AlBaSc (P4/nmm, #129) / revTPSS / unit cell volume (Z = 2): 193.9 Å³
ScTa3O6 (P6322) / hybrid DFT (HSE06) / unit-cell volume (20 atoms): 235.4 Å³
Co2SSe (P-6m2, #187) / DFT (PBEsol) / unit cell volume: 51.70 Å³ / number of formula units Z: 1
Cu2O4PdPt (P2/m, #10) / BEEF-vdW / cell volume V: 94.33 Å³ / number of formula units Z: 1 / volume per atom: 11.79 Å³
Ag3O4V (I-42m, #121) / DFT (r2SCAN) / conventional cell volume (Z = 2): 242.7 Å³ / volume per atom: 15.17 Å³
Ge6Pd4Y3 (P2_1/m, #11) / DFT (r2SCAN) / conventional cell volume (Z = 2): 492.7 Å³ / volume per atom: 18.95 Å³
elpasolite Cl6Cs2LaNa / DFT (PBEsol) / volume of the unit cell: 1291 Å³ / number of atoms in the cell: 40 / volume per atom: 32.27 Å³
Ba2NbO4 (I4/mmm, #139) / LAK / cell volume: 232.6 Å³ / number of formula units Z: 2
In4Bi (P-3m1) / PET-MAD-S 1.6 (machine-learned potential) / volume of the conventional unit cell (5 atoms): 137.8 Å³ / volume per atom: 27.57 Å³
rock salt CNb (Fm-3m, #225) / PET-OMAD-S (machine-learned potential) / volume of the conventional unit cell: 88.24 Å³ / number of formula units Z: 4
LaPdZn2Si (I4mm) / hybrid DFT (HSE06) / cell volume: 192.5 Å³ / number of formula units Z: 2
GeMo2Ni3 (P6_3/mmc, #194) / DFT (r2SCAN) / volume of the conventional unit cell (Z = 2): 149.2 Å³ / volume per atom: 12.43 Å³
rock salt InN / MACE-MPA-0 (machine-learned potential) / conventional cell volume: 103.5 Å³ / number of atoms in the cell: 8
InN4Sc3 (Cmmm, #65) / DFT (LDA) / cell volume: 180.8 Å³ / number of formula units Z: 2
Mg2RuSi2 (C2/m) / r2SCAN+rVV10 / cell volume (20 atoms): 334.2 Å³
TaNbC (P3m1) / DFT (PBEsol) / cell volume: 41.10 Å³ / number of formula units Z: 1